First-principles data

[r2SCAN+rVV10] C10H30N4NiO6 in P-1: E_above_hull = 59 meV/atom, cohesive energy = 4.17 eV atom⁻¹, D_calc = 1.52 g/cm³